Simulation summary

Within r2SCAN, monoclinic Cs2Ag4CdFe6F26 in Cm is found to have a V/N of 15.3 Å^3/atom.
monoclinic Cs3AcU2Te6 in C2/m was studied in r2SCAN+rVV10, where its density of states effective mass for electrons equals 0.69 m₀, its effective conduction band density of states (300 K) equals 1.4e+19 per cm³, its gap to the next-higher conduction band in the same spin channel equals 0.24 eV, its separation between the spin-up and spin-down conduction band minima equals 0.25 eV, its hole effective mass equals 9.4 m₀ and its hole DOS mass m_dh equals 9.7 m₀.
cubic AuPbBi in F-43m (keeping the AuSnBi lattice) was studied in r2SCAN, where its lowest optical phonon frequency at Γ (imaginary shown as negative) equals 76.25 cm-1.
The (110) facet of cubic AgAt in F-43m (d_slab = 9.4 Å) was studied in HISS, where its surface electron affinity equals 3.84 eV.
Within r2SCAN+U, triclinic BaFe2(PO4)2 in P1 (remark: without LO-TO splitting) is found to have a highest-frequency Γ mode without LO–TO splitting of 1168 cm-1.
tetragonal Sc5Al2Sn in I4/mcm was studied in r2SCAN, where its hyperbolic bandwidth equals 0.00 eV and its average interband contribution to Im(ε) in the 800–2500 nm range equals 38.
Pd2PtAl in I4/mcm was studied in r2SCAN, where its Pd 4d partial density of states at the Fermi level per eV per Pd atom equals 0.54, its Pt 5d partial density of states at the Fermi level per eV per Pt atom equals 0.62 and its Al 3p partial density of states at the Fermi level per eV per Al atom equals 0.18.
rhombohedral La2FeRu3 in R-3m was studied in r2SCAN, where its intensity reflection coefficient at 450 nm equals 56 %, its intensity reflection coefficient at 550 nm equals 59 %, its intensity reflection coefficient at 633 nm equals 65 % and its intensity reflection coefficient at 650 nm equals 65 %.
Within r2SCAN, amorphous Ni55P23Ta17W5 (remark: a learned potential made the glass) is found to have a vibrational specific heat (harmonic, T = 500 K) of 0.303 J/g·K and a vibrational specific heat (harmonic, T = 600 K) of 0.306 J/g·K.
monoclinic NiWO4 in Pc was studied in r2SCAN+U+rVV10, where its calculated E_gap equals 2.13 eV. Measurements on NiWO4 (wolframite, P2/c) find a band gap of 2.97 eV.
orthorhombic Li5BiS4 in Immm was studied in r2SCAN shifted to the HSE06 gap, where its calculated absorption onset energy minus bandgap equals 0.27 eV, its direct absorption edge (α = 10 μm⁻¹) equals 3.69 eV, its absorption coefficient at 589 nm from direct transitions equals 0.00 per μm and its photovoltaic efficiency limit of a 0.5 μm film from direct optical transitions equals 7.4 %.
Ru4NiAl5 in C2/m was studied in SevenNet-l3i5 (machine-learned potential), where its compression modulus equals 211 GPa.